We ran GFN1-xTB (tight binding) on B4N3P (Pmm2) and found that its unit cell volume (8 atoms) is 82.37 Å³ and its volume per atom is 10.30 Å³.

We ran PET-OMat-S (machine-learned potential) on AuBa2Pt3Sn4 (P-4m2) and found that its unit cell volume is 254.1 Å³ and its number of atoms in the cell is 10.